Calculated properties

monoclinic MgPbSn2Te4 (P2/m) by PET-MAD-S 1.6 (machine-learned potential) => lowest zone-center optical phonon frequency (negative if imaginary) 28.07 cm-1
C24H10Br2F8N4 (P-1) by HSE06 => calculated band-gap energy 2.81 eV
orthorhombic Y6Cu2Au (Immm) by r2SCAN => width of the hyperbolic frequency range 0.00 eV, average interband ε₂ between 800 and 2500 nm 39
Cs2AgU2S6 (C2/m) by r2SCAN+rVV10 => magnetization 0.10 T
orthorhombic BiIn2IrO8 (Cmmm) by HSE06 => calculated direct band gap 1.92 eV
monoclinic C7H6Cl2N4 (P21/c), Se atom occupying a Cl lattice site, at (0.39, 0.1, 0.78) on a 4e lattice site by r2SCAN+rVV10 with HSE06 band edges => ZPL energy for hole capture by the -1 charge state 2.35 eV, relaxation energy for hole capture in charge state -1 0.22 eV, average vibrational quantum for hole capture by a center of charge -1 97 meV, classical nonradiative hole-trapping barrier (defect charge -1 before capture) 5.20 eV, photoluminescence peak energy for radiative recombination of a valence-band hole with the defect in charge state -1 2.13 eV, 300 K emission peak width (FWHM) for capture of a VBM hole by the -1 charge state 0.35 eV
trigonal Hf2TiSiC4 (P3m1), at a pressure of 2 GPa by HSE06 => calculated smallest direct gap 1.802 eV
monoclinic Nb5V2Mo5 (C2/m) by r2SCAN => optical absorption per unit volume of a small spherical particle in water between 400 and 700 nm 11 μm²/μm³, optical absorption per unit volume of a small spherical particle in water between 700 and 1350 nm 3.7 μm²/μm³